Calculated properties

HSE06 gives cesium hexafluoromanganate(IV) in Fm-3m a magnetic moment per formula unit of 3.00 μB.